Simulation summary

formula, method, remark, cross-plane DC dielectric constant of the film
Fm-3m BaF2(111) on I4/mmm WSi2(110), r2SCAN+rVV10, this method missed its lab check, 7.39